| crystal | symmetry | method | remark | result |
|---|---|---|---|---|
| MoNi3 | R-3m | r2SCAN | - | unit cell volume (hexagonal axes, 12 atoms) 144.2 Å³; volume per atom 12.01 Å³ |
| cubic YTlCs2Cl6 | Fm-3m, #225 | r2SCAN+rVV10 | - | volume of the conventional unit cell (Z = 4) 1420 Å³; volume per atom 35.49 Å³ |
| orthorhombic V2RbO5 | Pmmn, #59 | r2SCAN | - | unit cell volume (Z = 2) 248.1 Å³ |
| tetragonal InAu2Zr3 | P4/mmm, #123 | BEEF-vdW | - | volume of the unit cell 125.2 Å³; number of formula units Z 1 |
| VNi15Al4 | P4/mmm | PBE | - | cell volume (Z = 1) 224.4 Å³; volume per atom 11.22 Å³ |
| orthorhombic RuSr2O5 | P212121, #19 | r2SCAN | - | unit cell volume (32 atoms) 436.5 Å³ |
| monoclinic InAgMgS3 | Cm, #8 | PET-OMat-S (machine-learned potential) | - | conventional cell volume 294.2 Å³; number of atoms in the cell 12 |
| monoclinic HfBaSiO5 | C2/c, #15 | vdW-DF | - | cell volume V 474.8 Å³; number of formula units Z 4; volume per atom 14.84 Å³ |
| beta-Zn2BaAs2 | - | PET-OMAD-S (machine-learned potential) | - | conventional cell volume (Z = 2) 222.7 Å³ |
| monoclinic Lu2YFr3S6 | C2/m, #12 | PET-MAD-S 1.6+D3(BJ) (machine-learned potential) | - | volume of the conventional unit cell 688.9 Å³; number of atoms in the cell 24 |
| monoclinic In3ZnMg2Sr2Si4 | Cm, #8 | PET-OMat-S (machine-learned potential) | - | cell volume (24 atoms) 549.6 Å³ |
| triclinic W3ZnK4O12 | P-1, #2 | r2SCAN | - | unit cell volume 707.2 Å³; number of formula units Z 2 |
| AgBi3S5 | C2/m | PBEsol | - | volume of the unit cell 862.6 Å³; number of formula units Z 4; volume per atom 23.96 Å³ |
| Y2AsTe | R-3m | r2SCAN | - | volume of the unit cell (hexagonal axes, 12 atoms) 323.9 Å³ |
| monoclinic Al3Cu2CoNbScLi | Pm, #6 | PET-OMat-S (machine-learned potential) | - | unit-cell volume (9 atoms) 137.8 Å³ |
| cubic CdSc2S4 | Fd-3m, #227 | r2SCAN | - | volume of the conventional unit cell (56 atoms) 1255 Å³ |
| tetragonal Be4LaKN4 | P4/nbm, #125 | r2SCAN+rVV10 | - | volume of the unit cell 247.6 Å³; number of formula units Z 2 |
| monoclinic MnMgGe2N4 | Cm, #8 | PBE | not the ground state | cell volume (16 atoms) 217.2 Å³; volume per atom 13.58 Å³ |
| Ba2Ag2AsSb | P-6m2 | PET-MAD-S 1.6 (machine-learned potential) | - | conventional cell volume 178.9 Å³; number of formula units Z 1 |
| orthorhombic ordered RbO2I0.75Cl0.25 | Imm2, #44 | r2SCAN | - | cell volume V (32 atoms) 684.8 Å³; volume per atom 21.40 Å³ |
| Y5GaSn2 | I4/mcm | r2SCAN | - | cell volume V 878.1 Å³; number of formula units Z 4; volume per atom 27.44 Å³ |
| cubic ordered In0.75Ga0.25Sb | P-43m, #215 | rev-vdW-DF2 | - | unit-cell volume 279.7 Å³; number of atoms in the cell 8 |
| SrY2O4 | Pnma | HSEsol | - | conventional cell volume (28 atoms) 397.0 Å³ |
| tetragonal Pd3FeLa2As4 | P-4m2, #115 | r2SCAN | - | unit cell volume (Z = 1) 194.6 Å³ |